Simulation summary

- Os6RhIr in P-6m2: r²SCAN volumetric mass density 21.34 g/cm³, energy above the convex hull of competing phases 18 meV/atom, cohesive energy per atom 7.65 eV per atom, total DOS at the Fermi energy 0.65 per eV per atom
- Ba4FeO5 in Pmmm: r2SCAN+U+rVV10 volumetric mass density 6.04 g/cm³, energy above the convex hull of competing phases 31 meV/atom
- AlHS2 in Cmc21: r2SCAN+rVV10 volumetric mass density 2.21 g/cm³, energy above the convex hull of competing phases 15 meV/atom, cohesive energy per atom 3.90 eV per atom
- NiNbTe2 in Pmna: r²SCAN volumetric mass density 7.09 g/cm³, energy above the convex hull of competing phases -33 meV/atom, cohesive energy per atom 4.40 eV per atom, total DOS at the Fermi energy 0.52 per eV per atom
- NaGa2AlF6 in Fm-3m: r²SCAN volumetric mass density 3.79 g/cm³, energy above the convex hull of competing phases 177 meV/atom, cohesive energy per atom 4.33 eV per atom
- Fe3Se5S in Pmn21: r²SCAN volumetric mass density 6.87 g/cm³, cohesive energy per atom 3.61 eV per atom
- beryllium aluminium oxide in Fd-3m: GGA-PBE volumetric mass density 3.60 g/cm³, energy above the convex hull of competing phases 54 meV/atom, cohesive energy per atom 6.17 eV per atom; vs experiment: BeAl2O4 (chrysoberyl, Pnma): density = 3.75 g/cm³
- CaAlTaO5 in C2/c: r²SCAN volumetric mass density 5.41 g/cm³, energy above the convex hull of competing phases 6 meV/atom, cohesive energy per atom 6.78 eV per atom
- LAH in I-4: r²SCAN volumetric mass density 0.68 g/cm³, energy above the convex hull of competing phases 42 meV/atom, cohesive energy per atom 2.60 eV per atom; vs experiment: LiAlH4 (P21/c): cohesive energy = 1472.7 kJ/mol (298.15 K, atomisation enthalpy at 298 K); LiAlH4 (monoclinic, P21/c): density = 0.92 g/cm³ (298 K)
- Sr2ZnO2Cl2 in I4/mmm: r²SCAN volumetric mass density 4.51 g/cm³, energy above the convex hull of competing phases 11 meV/atom, cohesive energy per atom 4.47 eV per atom
- NaVP2S6 in Fdd2: r²SCAN volumetric mass density 2.28 g/cm³, energy above the convex hull of competing phases -19 meV/atom, cohesive energy per atom 3.79 eV per atom
- Ho4OsCu3 in Im-3m: r²SCAN volumetric mass density 10.92 g/cm³, energy above the convex hull of competing phases 27 meV/atom, total DOS at the Fermi energy 0.70 per eV per atom
- Na2CuBi in Cmcm: r²SCAN volumetric mass density 5.15 g/cm³, energy above the convex hull of competing phases 83 meV/atom
- EuCu4Al8 in I4/mmm: r²SCAN volumetric mass density 5.23 g/cm³, energy above the convex hull of competing phases -23 meV/atom, cohesive energy per atom 3.90 eV per atom, total DOS at the Fermi energy 0.22 per eV per atom
- La2Cd in I4/mmm: r²SCAN volumetric mass density 6.53 g/cm³, energy above the convex hull of competing phases -6 meV/atom, total DOS at the Fermi energy 0.72 per eV per atom
- LiMoO3 in Imm2: r²SCAN volumetric mass density 4.83 g/cm³, cohesive energy per atom 5.33 eV per atom, total DOS at the Fermi energy 0.247 per eV per atom